Simulation summary

delafossite CuScO2 in R-3m, Sc 2p core level, reference: scandium, in space group 194; r²SCAN; E_B measured from E_VBM 399.77 eV; core-level ΔE_b 1.47 eV; initial-state contribution to the core-level shift -0.71 eV; core-hole screening contribution to the binding energy shift 2.18 eV